First-principles data

crystal; method; remark; vibrational entropy at 300 K [k_B per atom]; zero-point energy [meV/atom]
amorphous Co67Ta18Si15; r2SCAN meta-GGA; "a learned potential made the glass; some cells are partly ordered"; 3.61; 37.9
amorphous P10As5Te50S35; r2SCAN+rVV10; a learned potential made the glass; 4.94; 30.9
amorphous Si10B42C41H7 (2.721 g/cc); r2SCAN+rVV10; "a learned potential made the glass; the glass is under strong stress"; 0.796; 144
amorphous Fe42Co34B24; r2SCAN meta-GGA; a learned potential made the glass; 2.87; 51.5